According to lab measurements, U2N2P (P-3m1, for U, 4.2 K) has an ordered moment of 1.7 μB.